Simulation summary

| Compound | Space group | Method | Unit cell volume (4 atoms) [Å³] | Volume per atom [Å³] |
|---|---|---|---|---|
| wurtzite GaP | P63mc, No. 186 | GFN1-xTB (tight binding) | 90.13 | 22.53 |